First-principles data

KCdZn$_{2}$(BO$_{3}$)$_{2}$F (P$\bar{3}$1c, #163) / DFT-r2SCAN / K-projected mean phonon frequency: 111 1/cm / Cd-projected mean phonon frequency: 131 1/cm / Zn-projected mean phonon frequency: 194 1/cm / B-projected mean phonon frequency: 897 1/cm / O-projected mean phonon frequency: 492 1/cm / F-projected mean phonon frequency: 223 1/cm
Sr$_{3}$VN$_{3}$ (strontium vanadium nitride) (Cmcm, #63) / DFT-r2SCAN / Sr-projected mean phonon frequency: 130 1/cm / V-projected mean phonon frequency: 325 1/cm / N-projected mean phonon frequency: 399 1/cm
Sr2AlMoO6 (I4/mmm) / r2SCAN+U / Sr-projected mean phonon frequency: 134 1/cm / Al-projected mean phonon frequency: 401 1/cm / Mo-projected mean phonon frequency: 276 1/cm / O-projected mean phonon frequency: 418 1/cm
WO$_{2}$F (C2/c, #15) / r2SCAN+U / W-projected mean phonon frequency: 199 1/cm / O-projected mean phonon frequency: 447 1/cm / F-projected mean phonon frequency: 307 1/cm
AgFeCr$_{4}$Se$_{8}$ (silver iron chromium selenide) (F$\bar{4}$3m, #216) / DFT-r2SCAN / Ag-projected mean phonon frequency: 101 1/cm / Fe-projected mean phonon frequency: 184 1/cm / Cr-projected mean phonon frequency: 213 1/cm / Se-projected mean phonon frequency: 155 1/cm
Ta5Sb4 (I4/m) / DFT-r2SCAN / Ta-projected mean phonon frequency: 132 1/cm / Sb-projected mean phonon frequency: 151 1/cm
Ir$_{6}$Sn$_{5}$B$_{2}$ (iridium tin boride) (P$\bar{6}$2m, #189) / DFT-r2SCAN / Ir-projected mean phonon frequency: 128 1/cm / Sn-projected mean phonon frequency: 138 1/cm / B-projected mean phonon frequency: 527 1/cm
CuZn$_{2}$F$_{8}$ (copper zinc fluoride) (C2/m, #12) / DFT-r2SCAN / Cu-projected mean phonon frequency: 297 1/cm / Zn-projected mean phonon frequency: 193 1/cm / F-projected mean phonon frequency: 289 1/cm
Bi$_{2}$Sb$_{2}$S$_{3}$ (R$\bar{3}$m, #166) / r2SCAN+rVV10 / phonon band center: 131 1/cm / Debye temperature from the first moment of the phonon density of states: 251 K / widest gap in the phonon density of states: 0 1/cm / phonon zero-point energy E$_{ZP}$: 24.4 meV per atom / isochoric specific heat capacity (298 K): 0.221 J/(g K)
double perovskite Sr$_{2}$CeIrO$_{6}$ / DFT-r2SCAN / Sr-projected mean phonon frequency: 120 1/cm / Ce-projected mean phonon frequency: 173 1/cm / Ir-projected mean phonon frequency: 191 1/cm / O-projected mean phonon frequency: 369 1/cm
intermetallic CaPd$_{3}$In$_{2}$ (P6$_{3}$/mmc, #194) / DFT-r2SCAN / Ca-projected mean phonon frequency: 172 1/cm / Pd-projected mean phonon frequency: 109 1/cm / In-projected mean phonon frequency: 121 1/cm
YPaS4 (C2/m) / r2SCAN+rVV10 / Y-projected mean phonon frequency: 143 1/cm / Pa-projected mean phonon frequency: 114 1/cm / S-projected mean phonon frequency: 231 1/cm